{"formula": "BaPdN", "sg": "P42/mmc", "xc": "r2SCAN", "permittivity at 633 nm (ε1)": 2.7, "permittivity at 633 nm (ε2)": 3.5}
{"formula": "ScFe₃Si₂", "sg": "P6/mmm", "xc": "r2SCAN", "resistivity times mean free path along worst axis [×10⁻¹⁶ Ω m²]": 66.6}